MgVO3 in Cmcm by r2SCAN+U => volume of the conventional unit cell (Z = 4) 277.8 Å³
Ga<sub>2</sub>Se<sub>2</sub>S in No. 44 by r2SCAN+rVV10 => conventional cell volume 236.8 Å³, number of atoms in the cell 10
KRb3Tl4S4 in P3m1 by BEEF-vdW => unit-cell volume (12 atoms) 441.3 Å³
zirconium thallium carbide MAX phase by PET-OMat-S (machine-learned potential) => unit-cell volume (Z = 2) 149.6 Å³